DFT results

Formula & Space group & System & Theory & Result \\
\hline
indium gallium antimonide (InGaSb$_2$) & P$\bar{4}$m2, tetragonal & shear strain of +5.4% between the [110] and [001] directions & r2SCAN meta-GGA & lowest zone-center optical phonon frequency (negative if imaginary) 37.87 1/cm \\
Li₂RuF₆ (lithium ruthenium fluoride) & P4₂/mnm & - & r2SCAN meta-GGA & bulk modulus K 56 GPa \\
RhPd$_2$Cu intermetallic & P4/mmm, tetragonal & - & HSE06 hybrid DFT & theoretical bandgap energy 0.00 eV \\
magnesium scandium oxide (MgSc$_2$O) & R3m, rhombohedral & (11$\bar{2}$0) surface, 6.4 Å thick & DFT-LDA & density of states N(E) averaged over approximately E$_F$ ± 0.2 eV 0.909 states/eV per atom \\
Cr2CN & P-6m2 & 1 + 1 superlattice & PET-OMat-S (machine-learned potential) & bulk modulus K 312 GPa \\
rubidium cadmium oxide (Rb$_2$CdO$_2$) & Pbcn, orthorhombic & - & r2SCAN meta-GGA & stiffness coefficient c$_{11}$ 56.3 GPa; stiffness coefficient c$_{12}$ 33.9 GPa; stiffness coefficient c$_{13}$ 32.3 GPa; stiffness coefficient c$_{22}$ 55.0 GPa; stiffness coefficient c$_{23}$ 32.0 GPa; stiffness coefficient c$_{33}$ 87.6 GPa \\
Cl$_7$PoTi$_3$ & P3m1, trigonal & - & r2SCAN+U+rVV10 & Ti atomic magnetic moment μ(Ti) 0.87 μB; Po atomic magnetic moment μ(Po) -0.09 μB \\
potassium cobalt phosphide (KCo$_2$P$_2$) & I4/mmm, tetragonal & - & PBEsol with the coupling to phonons & electronic specific heat coefficient γ 4.88 mJ/(mol K²) \\